DFT results

## Cs₂AgPCl₆ in Fm3̄m, No. 225
MACE-MPA-0 (machine-learned potential) results
volume: 29 Å³ per atom